{"formula": "V₂Pd₃", "sg": "No. 139", "xc": "PBEsol", "min. optical phonon freq. at Γ (imag. as negative) [cm-1]": 97.21}
{"formula": "IrGa", "sg": "No. 194", "xc": "PBEsol", "min. optical phonon freq. at Γ (imag. as negative) [cm-1]": 112.8}
{"formula": "GeSe₂", "sg": "No. 20", "experiment": "GeSe2 (phase not stated): refractive index 3.32 (at 589 nm, greatest principal value)", "xc": "r2SCAN", "min. optical phonon freq. at Γ (imag. as negative) [cm-1]": -32.56, "mean electronic dielectric constant ε∞": 6.916, "mean long-wavelength refractive index": 2.630}
{"formula": "NbO", "sg": "Pm-3m", "case": "+3% biaxial strain in the (110) plane", "xc": "SevenNet-0 (machine-learned potential)", "min. optical phonon freq. at Γ (imag. as negative) [cm-1]": 45.13}
{"formula": "RhPd₅", "sg": "No. 123", "case": "-3% biaxial strain in the (100) plane, other dimensions held", "xc": "PET-OMat-S (machine-learned potential)", "min. optical phonon freq. at Γ (imag. as negative) [cm-1]": 77.11}
{"formula": "CaCoPtO₆", "sg": "No. 149", "case": "on the lattice of CaIrPtO6", "xc": "r2SCAN", "min. optical phonon freq. at Γ (imag. as negative) [cm-1]": 138.7}
{"formula": "YZrF₆", "sg": "No. 225", "case": "+0.5% uniaxial strain along [110]", "xc": "HSE06", "min. optical phonon freq. at Γ (imag. as negative) [cm-1]": 40.81}
{"formula": "InAl₂PAs₂", "sg": "No. 71", "xc": "PBEsol", "min. optical phonon freq. at Γ (imag. as negative) [cm-1]": 82.04}
{"formula": "LaCu₄In", "sg": "No. 216", "xc": "SevenNet-0 (machine-learned potential)", "min. optical phonon freq. at Γ (imag. as negative) [cm-1]": 88.08}
{"formula": "TaW₂Mo", "sg": "No. 44", "xc": "EAM (force field)", "min. optical phonon freq. at Γ (imag. as negative) [cm-1]": 123.5}
{"formula": "ordered YCo₂Al₀.₅Ga₁.₅", "sg": "No. 38", "xc": "MACE-MPA-0 (machine-learned potential)", "min. optical phonon freq. at Γ (imag. as negative) [cm-1]": 68.72}
{"formula": "Li₂TlGaTe₄", "sg": "No. 82", "case": "+2% uniaxial strain along [001], other dimensions held", "xc": "PBEsol", "min. optical phonon freq. at Γ (imag. as negative) [cm-1]": 36.32}
{"formula": "InMnGaF₆", "sg": "No. 149", "xc": "r2SCAN", "min. optical phonon freq. at Γ (imag. as negative) [cm-1]": 53.12}
{"formula": "Ca2LaTaO6", "sg": "R-3", "case": "+1.6% biaxial strain in the (0001) plane", "xc": "r2SCAN", "min. optical phonon freq. at Γ (imag. as negative) [cm-1]": 118.0, "mean electronic dielectric constant ε∞": 4.057, "mean long-wavelength refractive index": 2.014, "linear birefringence (e-ray index minus o-ray index)": -0.020}
{"formula": "Cu₂Al", "sg": "No. 36", "xc": "PET-MAD-S 1.6 (machine-learned potential)", "min. optical phonon freq. at Γ (imag. as negative) [cm-1]": 77.06}
{"formula": "Ti₆Zn₂C", "sg": "No. 189", "xc": "MACE-MPA-0 (machine-learned potential)", "min. optical phonon freq. at Γ (imag. as negative) [cm-1]": 79.82}
{"formula": "Al₅N₂P₂Sb", "sg": "No. 160", "case": "on the lattice of Ga5N2P2Sb", "xc": "PET-OMat-S (machine-learned potential)", "min. optical phonon freq. at Γ (imag. as negative) [cm-1]": 56.87}
{"formula": "ordered BiSeI₀.₅Br₀.₅", "sg": "No. 6", "case": "+1.6% uniaxial strain along [001]", "xc": "MACE-MPA-0+D3(BJ) (machine-learned potential)", "min. optical phonon freq. at Γ (imag. as negative) [cm-1]": 37.67}
{"formula": "Co6ZnGaSi4", "sg": "P6/mmm", "xc": "PBEsol", "min. optical phonon freq. at Γ (imag. as negative) [cm-1]": 65.72}
{"formula": "Ni₃ZnC", "sg": "No. 221", "case": "-0.8% biaxial strain in the (001) plane", "xc": "PBEsol", "min. optical phonon freq. at Γ (imag. as negative) [cm-1]": 142.6}
{"formula": "Ca₈Co", "sg": "No. 225", "xc": "LDA", "min. optical phonon freq. at Γ (imag. as negative) [cm-1]": 69.92}
{"formula": "TiCu₂Co₂", "sg": "No. 139", "xc": "PBEsol", "min. optical phonon freq. at Γ (imag. as negative) [cm-1]": 157.3}
{"formula": "TiCr₂", "sg": "No. 227", "case": "+2.25% shear strain between [001] and [110]", "xc": "PET-OMat-S (machine-learned potential)", "min. optical phonon freq. at Γ (imag. as negative) [cm-1]": 227.5}
{"formula": "GaTaO4", "sg": "Cmmm", "xc": "r2SCAN", "min. optical phonon freq. at Γ (imag. as negative) [cm-1]": 94.88, "orientation-averaged phonon thermal conductivity at 300 K [W/m-K]": 17.84, "average lattice thermal conductivity of the isotopically pure crystal at 300 K [W/m-K]": 17.90}